Formula & Symmetry & Method & Result \\
\hline
SrCaO$_{2}$ & No. 141 & r2SCAN shifted to the HSE06 gap & refractive index in the long-wavelength limit 1.82; ε$_{inf}$ 3.32; RI at 589 nm 1.85; birefringence in the long-wavelength limit 0.001; optical birefringence at 589 nm 0.001; Abbe's number 39 \\
C$_{5}$H$_{5}$N$_{2}$NaO$_{4}$ & No. 2 & r2SCAN+rVV10 shifted to the HSE06 gap & refractive index in the long-wavelength limit 1.91; ε$_{inf}$ 3.66; RI at 589 nm 2.12; birefringence in the long-wavelength limit 0.856; optical birefringence at 589 nm 1.262; absorption threshold for vertical transitions at α = 1 μm⁻¹ 3.09 eV \\
Bi$_{4}$MnS$_{7}$ & No. 12 & r2SCAN shifted to the HSE06 gap & refractive index in the long-wavelength limit 3.28; ε$_{inf}$ 10.7; RI at 589 nm 3.90; birefringence in the long-wavelength limit 0.377; optical birefringence at 589 nm 0.614; absorption threshold for vertical transitions at α = 1 μm⁻¹ 2.18 eV \\
SnVF$_{4}$ & No. 65 & r2SCAN+U shifted to the HSE06 gap & refractive index in the long-wavelength limit 1.77; ε$_{inf}$ 3.15; RI at 589 nm 1.86; birefringence in the long-wavelength limit 0.104; optical birefringence at 589 nm 0.174; absorption threshold for vertical transitions at α = 1 μm⁻¹ 2.43 eV \\
Ag5Cu3HP4O16 & C2/c & r2SCAN shifted to the HSE06 gap & refractive index in the long-wavelength limit 1.87; ε$_{inf}$ 3.49; RI at 589 nm 1.93; birefringence in the long-wavelength limit 0.056; optical birefringence at 589 nm 0.077; Abbe's number 15 \\
Ba$_{2}$AcSbO$_{6}$ & No. 148 & r2SCAN shifted to the HSE06 gap & refractive index in the long-wavelength limit 1.93; ε$_{inf}$ 3.74; RI at 589 nm 1.96; birefringence in the long-wavelength limit 0.023; optical birefringence at 589 nm 0.025; Abbe's number 43 \\
SrLaO$_{2}$At & No. 11 & r2SCAN+rVV10 shifted to the HSE06 gap & refractive index in the long-wavelength limit 2.01; ε$_{inf}$ 4.05; RI at 589 nm 2.07; birefringence in the long-wavelength limit 0.074; optical birefringence at 589 nm 0.085; Abbe's number 23 \\
KLiPbCl6 & P312 & r2SCAN+rVV10 shifted to the HSE06 gap & refractive index in the long-wavelength limit 1.81; ε$_{inf}$ 3.29; RI at 589 nm 1.90; birefringence in the long-wavelength limit 0.043; optical birefringence at 589 nm 0.071; Abbe's number 9.6 \\